Computed values

crystal & space group & theory & enthalpy of formation [eV atom⁻¹] \\
\hline
orthorhombic LaSc & Cmcm & DFT (r2SCAN) & 0.1 \\
NaHCl2 & R-3m & DFT (r2SCAN) & -1.3 \\
monoclinic Rb$_3$La$_2$AcSe$_6$ & C2/m & r²SCAN+rVV10 & -2.1 \\
orthorhombic Y$_6$Ru$_5$Cu & Immm & DFT (r2SCAN) & -0.3 \\